Simulation summary

## triclinic SbBO₃ (P1̄), nanosheet, 4L
r2SCAN+D3(BJ) results
calculated VBM–CBM gap: 3.38 eV